compound & symmetry & method & result \\
\hline
Ra3Pd2Hg4 & P-62m & DFT-r2SCAN & unit cell volume (Z = 1) 279.3 Å³ \\
Ba$_{3}$Ga$_{2}$Pb$_{2}$ intermetallic & Immm & DFT-r2SCAN & conventional cell volume 506.1 Å³; number of atoms in the cell 14 \\
alpha-WC & - & vdW-DF-C09 & unit cell volume 20.78 Å³; number of formula units Z 1 \\
Nb$_{3}$Cr intermetallic & C2/m & r2SCAN-L & conventional cell volume 131.9 Å³; number of atoms in the cell 8 \\
AgGa5 & I4/mcm & DFT-PBEsol & unit-cell volume (Z = 4) 432.6 Å³ \\
TaIr2 & C2/m & DFT-r2SCAN & volume of the unit cell 183.7 Å³; number of atoms in the cell 12 \\
Te & C2/m & PBE+D3(BJ) & unit-cell volume (6 atoms) 186.4 Å³; volume per atom 31.07 Å³ \\
Mg$_{2}$SrBa$_{3}$Si$_{4}$O$_{14}$ & Cm & r2SCAN+rVV10 & unit cell volume 706.1 Å³; number of formula units Z 2 \\
Cu$_{2}$NaGeTe$_{4}$ & I$\bar{4}$2m & DFT-r2SCAN & unit cell volume (16 atoms) 469.3 Å³; volume per atom 29.33 Å³ \\
VMo intermetallic & Fd$\bar{3}$m & LAK & unit cell volume (16 atoms) 240.7 Å³ \\
tantalum ruthenium germanide TaRuGe & Ima2 & DFT-PBE & cell volume V (36 atoms) 559.1 Å³; volume per atom 15.53 Å³ \\
ScIn3C3 & P63/mmc & DFT-r2SCAN & cell volume 216.5 Å³; number of atoms in the cell 14 \\
Cu$_{2}$GeO$_{3}$ & Imm2 & DFT-PBEsol & unit-cell volume (Z = 2) 140.8 Å³ \\
potassium iron oxide KFeO$_{2}$ & Pbca & DFT-r2SCAN & volume of the conventional unit cell 988.2 Å³; number of formula units Z 16 \\
Mn$_{4}$GaAl intermetallic & Cmmm & DFT-PBEsol & conventional cell volume 134.9 Å³; number of formula units Z 2 \\
alpha-Zr & P63/mmc & DFT-PBE & volume of the conventional unit cell 46.88 Å³; number of atoms in the cell 2 \\